Simulation summary

According to DD-RSH-CAM with spin-orbit coupling, orthorhombic Zn2BeTe2Se [Cmc21, no. 36] has a calculated excess of the least direct gap over the band gap by DD-RSH-CAM of 0.06 eV.